Simulation summary

At the PET-MAD-S 1.6 (machine-learned potential) level, trigonal Ca2AsCl (P3m1, no. 156) shows a unit cell volume (Z = 1) of 119.7 Å³. At the r²SCAN level, Sc2TiSbO6 (R3) shows a unit cell volume (hexagonal axes) of 371.4 Å³ and a number of formula units Z of 3.